Computed values

compound, symmetry, case, method, result
tetragonal Ba2AgIn3Ge4, P-4m2, -, DFT (r2SCAN), reflection dip wavelength λ_dip 680 nm; R at the reflectance dip 52 %
tetragonal AgHg2GaS4, I-42m, -, PET-OMat-S (machine-learned potential), formation enthalpy -0.32 eV atom⁻¹
orthorhombic BaPrAgSe2S, Cmcm, -, r²SCAN+rVV10, electron DOS effective mass 0.65 mₑ; effective density of states in the conduction band at room temperature 1.3e+19 per cm³; energy distance from the lowest conduction band to the next 0.34 eV; effective hole mass 0.75 mₑ; density-of-states mass md* for holes 0.84 mₑ; VB effective density of states at room temperature 1.9e+19 per cm³
monoclinic La2CoF8, C2/m, -, r²SCAN+U, bulk modulus B 84 GPa
Ce2SeCl2F2, R-3m, -, r²SCAN+rVV10 shifted to the HSE06 gap, RI at 589 nm (polarization ⊥ c) 1.94; index of refraction along c at a wavelength of 589 nm 1.95
tetragonal Zr2TiIr9, P4/mmm, -, DFT (r2SCAN), volume-normalized absorption cross section of a small nanosphere in water (400–700 nm) 8.2 μm²/μm³; volume-normalized absorption cross section of a small nanosphere in water (700–1350 nm) 4.9 μm²/μm³
orthorhombic BaTb2O4, Pnma, -, DFT (r2SCAN), mh* (∥ c) 2.6 mₑ; effective mass of holes in the b direction 2.8 mₑ; hole eff. mass (a direction) 5.4 mₑ
triclinic K2MgMo2O8·2H2O, P-1, -, DFT (r2SCAN), vibrational Helmholtz energy A_vib at 50 K 118 meV per atom; vibrational Helmholtz energy A_vib at 100 K 116 meV per atom; vibrational Helmholtz energy A_vib at 200 K 106 meV per atom; vibrational Helmholtz energy A_vib at 298 K 89 meV per atom; vibrational Helmholtz energy A_vib at 600 K 6 meV per atom; vibrational Helmholtz energy A_vib at 1000 K -153 meV per atom
hexagonal TiAl2, P6_222, same cell size and shape as TiSi2, hybrid DFT (HSE06), frequency of the lowest Γ-point optical mode (negative values denote imaginary frequencies) -164.9 cm^-1
rhombohedral Cd3Zn4Se7, R3, "V_Se⁰ center (next to 1 Cd and 3 Zn), cell size N_atoms = 28", DFT-PBEsol, calculated largest gap near EF 1.324 eV; calculated HOMO-LUMO gap 1.324 eV
monoclinic Rb3BiNp2Te6, C2/m, -, r²SCAN+rVV10, effective mass of holes in the b direction 6.3 mₑ; hole eff. mass (a direction) 12 mₑ; mh* (⊥ ab plane) 34 mₑ
tetragonal Hf2FePtBi2, I-42d, calculated at 300 K, DFT (r2SCAN), cubic force at classical thermal amplitudes (% of harmonic) 13; percentage contribution of four-phonon processes to the scattering of heat-carrying phonons 3; 100 × κC/(κP + κC) 3